We ran r2SCAN+rVV10 on Cs2Zn3S4 in Ibam (at 300 K) and found that its lattice contribution to the thermal conductivity along a within one grain of size 100 nm is 1.6 W m-1 K-1, its lattice thermal conductivity along the b axis within a single 100 nm grain is 1.5 W m-1 K-1 and its grain-interior phonon thermal conductivity parallel to c at 100 nm grain size is 0.97 W m-1 K-1.
When BaY₂NiO₅ in Immm, no. 71 (at a temperature of 300 K) is calculated with r2SCAN+U, the lattice contribution to the thermal conductivity along a within one grain of size 100 nm is 3.4 W m-1 K-1, the lattice thermal conductivity along the b axis within a single 100 nm grain is 2.8 W m-1 K-1 and the grain-interior phonon thermal conductivity parallel to c at 100 nm grain size is 2.1 W m-1 K-1.
We ran r2SCAN+U on Mg2FeO4 in Cmmm (at 300 K) and found that its lattice contribution to the thermal conductivity along a within one grain of size 100 nm is 9.7 W m-1 K-1, its lattice thermal conductivity along the b axis within a single 100 nm grain is 9.1 W m-1 K-1 and its grain-interior phonon thermal conductivity parallel to c at 100 nm grain size is 29 W m-1 K-1.
We ran r2SCAN on KNd₂CuS₄ in Cmcm, no. 63 (at a temperature of 600 K) and found that its lattice contribution to the thermal conductivity along a within one grain of size 100 nm is 1.2 W m-1 K-1, its lattice thermal conductivity along the b axis within a single 100 nm grain is 0.65 W m-1 K-1 and its grain-interior phonon thermal conductivity parallel to c at 100 nm grain size is 0.75 W m-1 K-1.
We ran r2SCAN+rVV10 on CaCuVTe₃ in P2₁/m, no. 11 (at a temperature of 300 K) and found that its lattice contribution to the thermal conductivity along a within one grain of size 100 nm is 0.66 W m-1 K-1, its lattice thermal conductivity along the b axis within a single 100 nm grain is 1.5 W m-1 K-1 and its grain-interior phonon thermal conductivity parallel to c at 100 nm grain size is 0.59 W m-1 K-1.
When Rb2Zn3O4 in C2/c (at 300 K) is calculated with r2SCAN, the lattice contribution to the thermal conductivity along a within one grain of size 100 nm is 1.6 W m-1 K-1, the lattice thermal conductivity along the b axis within a single 100 nm grain is 1.6 W m-1 K-1 and the grain-interior phonon thermal conductivity parallel to c at 100 nm grain size is 2.3 W m-1 K-1.
When SmF3 in Pnma (at 600 K) is calculated with r2SCAN, the lattice contribution to the thermal conductivity along a within one grain of size 100 nm is 2.2 W m-1 K-1, the lattice thermal conductivity along the b axis within a single 100 nm grain is 2.2 W m-1 K-1 and the grain-interior phonon thermal conductivity parallel to c at 100 nm grain size is 1.8 W m-1 K-1.
We ran r2SCAN on Pb2Ge(SeO3)4 in P21/c (at 600 K) and found that its lattice contribution to the thermal conductivity along a within one grain of size 100 nm is 0.95 W m-1 K-1, its lattice thermal conductivity along the b axis within a single 100 nm grain is 0.75 W m-1 K-1 and its grain-interior phonon thermal conductivity parallel to c at 100 nm grain size is 0.99 W m-1 K-1.